## V₂PtNiSi₄ in Pm
DFT (PBE) results
cell volume: 111.6 Å³
number of atoms in the cell: 8

## D019 Ti₃Sn in P6₃/mmc
DFT-LDA results
cell volume (8 atoms): 135.4 Å³

## HfIr₆Sn in Amm2
r2SCAN meta-GGA results
cell volume V: 740.8 Å³
number of atoms in the cell: 48
volume per atom: 15.43 Å³

## C10H12N4O5Te in P1
rVV10 results
conventional cell volume (Z = 1): 307.4 Å³

## SnGe₄C in Cm
PET-OMAD-S (machine-learned potential) results
conventional cell volume (Z = 2): 241.1 Å³

## hexagonal Li₂O₂ in P6₃/mmc
r2SCAN+rVV10 results
unit cell volume: 62.96 Å³
number of atoms in the cell: 8

## BaAg2 in P6/mmm
DFT (PBEsol) results
volume of the conventional unit cell: 84.66 Å³
number of formula units Z: 1

## ZrTiGe in I4/mmm
r2SCAN meta-GGA results
unit-cell volume (Z = 4): 217.1 Å³

## Ca₃ScAlSb₄ in Cmc2₁
r2SCAN meta-GGA results
conventional cell volume (Z = 4): 1038 Å³

## Cu₂SiSe₃ in P1̄
r2SCAN meta-GGA results
conventional cell volume (12 atoms): 268.4 Å³

## TiTaAl2 in Amm2
PET-MAD-S 1.6 (machine-learned potential) results
cell volume (Z = 6): 391.3 Å³

## TaNbMo2Co8 in P3m1
DFT (PBEsol) results
cell volume V: 142.8 Å³
number of formula units Z: 1

## RbAlTe₂ in C2/c
DFT-LDA results
unit cell volume: 568.6 Å³
number of atoms in the cell: 16

## Pb₂HfGeN₄ in Cm
SevenNet-0 (machine-learned potential) results
cell volume (Z = 2): 268.2 Å³

## cubic double perovskite Sr₂CrReO₆
MACE-MPA-0 (machine-learned potential) results
volume of the conventional unit cell (40 atoms): 497.6 Å³

## BaTa2V2O11 in R-3m
r2SCAN meta-GGA results
conventional cell volume (hexagonal axes): 755.0 Å³
number of formula units Z: 3

## BaY₅Sb₂Te₄ in P4/mmm
r2SCAN meta-GGA results
volume of the conventional unit cell: 379.3 Å³
number of formula units Z: 1
volume per atom: 31.61 Å³

## Zn2SnSiN4 in Pc
PW91 results
volume of the conventional unit cell: 195.1 Å³
number of formula units Z: 2
volume per atom: 12.19 Å³

## HfSeH₂ in Pmn2₁
MACE-MPA-0 (machine-learned potential) results
unit-cell volume (Z = 2): 95.75 Å³

## RuSi in P63/mmc
DFT (PBE) results
cell volume (Z = 2): 68.63 Å³

## LaAlGe in I41md
r2SCAN meta-GGA results
cell volume V (12 atoms): 282.8 Å³
volume per atom: 23.57 Å³

## scheelite-type ErVO₄
DFT (PBE) results
unit cell volume (24 atoms): 283.4 Å³
volume per atom: 11.81 Å³

## Ba₂(OH)₂ICl in P3m1
r2SCAN meta-GGA results
conventional cell volume: 194.2 Å³
number of atoms in the cell: 8
volume per atom: 24.28 Å³

## ZrSn2S4Se2 in C2/m
PET-MAD-S 1.6+D3(BJ) (machine-learned potential) results
unit-cell volume (Z = 2): 432.1 Å³